{"compound": "Sr2CoTaO6", "space_group": "Fm-3m", "system": "Ni on Ta's site", "method": "r2SCAN with HSE06 band edges", "remark": "further charges may be stable", "E(-/2-) - E_VBM [eV]": 1.88, "E_CBM - E(-/2-) [eV]": 2.10, "E(2-/3-) - E_VBM [eV]": 2.17, "E_CBM - E(2-/3-) [eV]": 1.81}